Simulation summary

r²SCAN+U gives Mn₂NiO₆ [P3̄1m, trigonal] an imaginary part of the interband dielectric function at 0.5 eV of 13, an imaginary part of the interband dielectric function at 0.75 eV of 10, an imaginary part of the interband dielectric function at 1 eV of 16, an imaginary part of the interband dielectric function at 1.25 eV of 8.0, an imaginary part of the interband dielectric function at 1.5 eV of 3.7 and an imaginary part of the interband dielectric function at 2 eV of 1.6.
r²SCAN+rVV10 gives skutterudite Ir₂Sn₃Se₃(101̄1) (remark: may be polar) an E_surf of 1.1 J/m^2.
r²SCAN+rVV10 predicts that C6H13ClN2 [Cmc21] has a calculated E_g^dir of 5.15 eV.
PET-OMat-S (machine-learned potential) predicts that a neutral Pd-on-Sc antisite (Pd_Sc) in Ga₃PdRh₂Sc₃ [P31m, trigonal] (27-atom simulation cell, with respect to the elemental phases) has a formation enthalpy of 1.3 eV.
r²SCAN+rVV10 predicts that Ca₃C₃Te [P6̄m2, hexagonal] has a cell volume per atom of 20 Å3/atom.
r²SCAN gives CrLa₂O₆ [C2/c, monoclinic] a La-projected ⟨ω_ph⟩ of 132 cm^-1, a Cr-projected ⟨ω_ph⟩ of 452 cm^-1 and an O-projected ⟨ω_ph⟩ of 399 cm^-1.
r²SCAN+rVV10 gives CsCdAmTe3 [Cmcm] a DOS-weighted average of E − E_F over occupied Am 5f states of -0.70 eV, a Te 5s electron count per atom (filled states) of 1.7, a DOS-weighted average of E − E_F over occupied Te 5s states of -10.54 eV, a Te 5p electron count per atom (filled states) of 4.7 and a DOS-weighted average of E − E_F over occupied Te 5p states of -1.87 eV.
r²SCAN gives Sn₄PbTe₅ [R3̄m, rhombohedral] a frequency of the lowest Γ-point optical mode (negative values denote imaginary frequencies) of -42.25 cm^-1.